Calculated properties

HSE12 gives a sheet of LaOAt a computed widest gap near the Fermi level of 4.758 eV and a computed gap between filled and empty levels of 4.758 eV.
r2SCANh gives Ge_{Sb} (site 3 of 4) in sodium indium antimonide Na3InSb2 in P2_1/c (1 in 16) (remark: doubtful: the cell isn't fully relaxed) a computed widest gap near the Fermi level of 0.390 eV, a net spin moment of the cell of 1 μB and a largest spin moment on one atom of 0.321 μB.
HSE06 gives CsRbMg2Sb2 in P4mm a computed widest gap near the Fermi level of 1.471 eV and a computed gap between filled and empty levels of 1.471 eV.
HISS gives intermetallic TiVRhGa in F-43m a computed widest gap near the Fermi level of 1.100 eV, a computed gap between filled and empty levels of 1.100 eV and a largest spin moment on one atom of 2.593 μB.